Calculated properties

## a-Ti13.3Nb3.6Bi2.7Te13.6O66.8
r2SCAN+rVV10 results
remark: a learned potential made the glass
density: 5.05 g/cm³

## Nb3Co2NiSi3 (0 1 1) surface (Pnma)
r2SCAN results
work function: 4.40 eV

## NaSrAlF6 (P312)
r2SCAN results
mean electron effective mass: 0.57 m_e

## Ba3Sc2Bi4 (C2/m)
r2SCAN+rVV10 results
mean on site force constant (Ba): 47 N/m
mean on site force constant (Sc): 96 N/m
mean on site force constant (Bi): 71 N/m

## Fm-3m InTe(100) on Ia-3d Y3Al5O12(100), fit 2
r2SCAN+rVV10 results
shortest distance across: 2.08 Å
interface dipole: 0.179 eV

## Sr5Sb3F (I4/mcm), holes
HSE06 + spin-orbit coupling results
Seebeck coefficient at 300 K (doping 1e+18 per cm³): 362 μV/K
Seebeck coefficient at 300 K (doping 1e+19 per cm³): 179 μV/K
Seebeck coefficient at 300 K (doping 1e+20 per cm³): 64 μV/K
Seebeck coefficient at 300 K (doping 1e+21 per cm³): 25 μV/K

## Sn4S6SeTe (P3m1), tantalum-on-tin substitution (Ta_Sn) (site 4 of 4), 1-in-16 replacement
r2SCAN+D3(BJ)-ATM results
density of states within about 0.4 eV of the Fermi level: 0.168 states/eV per atom

## WReS3Te (P3m1)
optB86b-vdW results
volume: 19.3 Å³/atom

## CdZn3Se4 (P-43m), selenium-on-cadmium antisite defect (Se_Cd)
HSE06 results
remark: further charges may be stable
transition level above valence band (+2/+1): 0.28 eV
transition level below conduction band (+2/+1): 1.81 eV
transition level above valence band (+1/0): 0.61 eV
transition level below conduction band (+1/0): 1.49 eV
transition level above valence band (0/-2): 1.88 eV
transition level below conduction band (0/-2): 0.22 eV

## NiTi (P31m), P = 4 GPa
OFR2 results
density of states within about 0.4 eV of the Fermi level: 0.980 states/eV per atom
spin polarisation near the Fermi level: 18.24 %
largest spin moment on one atom: 0.340 μB

## Na4MoN2O2 (P-1), neutral molybdenum vacancy (V_Mo), vs. pure elements, 36 atoms/cell
HSE06 results
remark: doubtful
formation energy: 6.03 eV

## Ca2ZnBi2 (Cmc21)
r2SCAN+rVV10 shifted to the HSE06 gap results
refractive index at 589 nm (along a): 4.80
refractive index at 589 nm (along b): 4.86
refractive index at 589 nm (along c): 4.61

## RbMnAs2O7 (P-1)
r2SCAN+U results
net magnetic moment: 0.00 μB/atom

## Ni(NO3)2 (Pa-3)
r2SCAN+U results
field gradient's asymmetry (O): 0.60
quadrupole coupling size (O): 13.4 MHz
highest NQR line (O): 3.77 MHz

## InAl3AsSb3 (Pm)
r2SCAN results
lattice constant a: 7.522 Å
lattice constant b: 4.343 Å
lattice constant c: 7.548 Å
density: 4.540 g/cm³
mean distance to the nearest neighbour: 2.600 Å
β of the conventional cell: 109.4 °

## fluorite-type SiO2 (Fm-3m)
SevenNet-l3i5+D3(BJ) (machine-learned potential) results
energy relative to the Pa-3 structure: 708.9 meV/atom

## Ca2Ni2Ag (Immm)
r2SCAN results
quadrupole coupling size (Ni): 7.38 MHz
highest NQR line (Ni): 3.69 MHz
field gradient Vzz (Ag): 9.20 ×10²¹ V/m²
field gradient's asymmetry (Ag): 0.91

## CsNb6S8 (P-3)
r2SCAN results
quadrupole coupling size (Nb): 30.1 MHz
highest NQR line (Nb): 4.87 MHz

## BaMgPtAg (R3m)
r2SCAN results
computed band gap with spin-orbit coupling: 0.00 eV

## HfPdCuSn2 (I-4m2)
vdW-DF-cx results
remark: doubtful: the cell is unstable against strain in DFT
elastic constant C11: 111.1 GPa
elastic constant C12: 131.2 GPa
elastic constant C13: 107.3 GPa
elastic constant C33: 144.0 GPa
elastic constant C44: 30.38 GPa

## Cs2PtC2 (P-3m1), at 600 K
r2SCAN results
cubic forces at classical thermal displacements percent of harmonic: 26
four phonon percent of heat carrying phonons scattering: 31
tunnelling percent of conductivity: 8

## PbSnTeSe (P2_1/m), [100], [010] shear strain component = +2.4%
r2SCAN results
remark: without LO-TO splitting
highest zone-center phonon frequency: 124 cm-1

## SrPd4Sn2 (P4_2/mnm)
r2SCAN results
unscreened plasma energy of free electrons: 4.24 eV
least unscreened plasma energy over polarisations: 3.77 eV
lowest plasmon: 12.07 eV
plasmonic quality −ε1/ε2 at 633 nm: 0.62
sunlight absorbed by an opaque piece: 37 %
daylight through a 10 nm film: 34 %

## CaScPd2 (P4/mmm)
r2SCAN results
elastic constant (C11): 121 GPa
elastic constant (C12): 64.2 GPa
elastic constant (C13): 54.4 GPa
elastic constant (C33): 126 GPa
elastic constant (C44): 29.2 GPa
elastic constant (C66): 34.3 GPa

## AgPdSe3 (C2/m)
HSE06 results
computed band gap: 0.00 eV

## Sc3Ni2Ir (P4/mmm)
r2SCAN results
wavelength (dip in reflectance): 500 nm
reflectance (dip in reflectance): 33 %

## Ca9Sn3O2 (P-3m1)
r2SCAN results
formation energy: -1.44 eV/atom

## Ba2Ag5In5 (Amm2)
r2SCAN results
unscreened plasma energy of free electrons: 3.09 eV
least unscreened plasma energy over polarisations: 2.86 eV
lowest plasmon: 9.47 eV
plasmonic quality −ε1/ε2 at 633 nm: 0.37
sunlight absorbed by an opaque piece: 38 %
daylight through a 10 nm film: 24 %

## Ni2AgCu6Sn3 (Imm2)
PBEsol results
density of states within about 0.4 eV of the Fermi level: 0.393 states/eV per atom

## Rb2AgIrCl6 (I4/m)
HSE06 results
remark: doubtful
mean electron effective mass: 0.54 m_e

## YAcCo4B4 (P4/mmm)
r2SCAN results
nearest neighbours (Co–B): 1.97 Å
nearest neighbours (Y–B): 2.91 Å
nearest neighbours (Ac–B): 3.15 Å

## CdGa4Sb4Se (R3m), at a temperature of 300 K
r2SCAN+rVV10 results
median free path (heat carriers): 110 nm
median speed (heat carriers): 2.0 km/s
median lifetime (heat carriers): 58 ps